According to r2SCAN, Li5AlCl8 in Cmmm has an energy separation ΔE to the next valence band of 0.00 eV.

At the r2SCAN+U level, YBiCr2O8 in F222 shows an elastic constant C11 of 306 GPa, an elastic constant C12 of 86.7 GPa, an elastic constant C13 of 90.8 GPa, an elastic constant C22 of 137 GPa, an elastic constant C23 of 118 GPa and an elastic constant C33 of 147 GPa.

According to PBEsol, La3P2 in C2/m has a density of states N(E) averaged over approximately EF ± 0.4 eV of 0.843 states/eV per atom.

At the r2SCAN+rVV10 level, a-SnO2-WO3-ZnO (molar ratio 70:19:11) (remark: a learned potential made the glass) shows a density (d) of 6.680 g/cm3, a tensile modulus of 114.476 GPa, an avg. CN of cations of 5.712, a bond length averaged over all bonds of 2.025 Å and an energy of formation of -1.842 eV per atom.

According to r2SCAN, Ag2AlBSe4 in I-4 (remark: without LO-TO splitting) has a highest-frequency Γ mode without LO–TO splitting of 539 cm^-1.

According to r2SCAN+U+rVV10, MgNbOF5·4H2O in P2_1 has a lowest antisite pair formation energy of 1.94 eV.

According to HSE06, Ba(VO)2(AsO4)2 in Cc has a maximum magnitude of the atomic-sphere moment μ(V) of 0.72 μB and a maximum magnitude of the atomic-sphere moment μ(O) of 0.12 μB.

According to r2SCAN, C14 FeBe2 in P63/mmc has a bulk modulus B of 155 GPa.

According to r2SCAN+rVV10, C16H14IN3O2 in P1 has a hole eff. mass (a direction) of 3.0 m0 and a hole effective mass along [010] of 36 m0.

According to r2SCAN, MnGe in P6_3/mmc has a DOS at the Fermi level of 0.27 per eV per atom.

According to r2SCAN+U, SrCaMnGaO5 in C2 has an average self-force constant of Sr of 134 N/m, an average self-force constant of Ca of 125 N/m, an average self-force constant of Mn of 313 N/m, an average self-force constant of Ga of 365 N/m and an average self-force constant of O of 186 N/m.

According to r2SCAN, CdS in P63mc has a minimum optical phonon frequency ω_min at the Γ point (imaginary modes negative) of 20.21 cm^-1.